Task: estimate the r²SCAN result for Na3Pu2SnS6 in C2/m.
Answer: total magnetic moment per formula unit 9.0 μB

Q: What does LDA (VWN) give for NiFe in R-3m?
A: The total magnetic moment per formula unit is 3.12 μB.

Task: estimate the HSE12s result for CoPd3 in P4/mmm.
Answer: total magnetic moment per formula unit 3.01 μB

Q: What does r²SCAN give for Mg2Au5Al in Pbam?
A: The total magnetic moment per formula unit is 0.00 μB.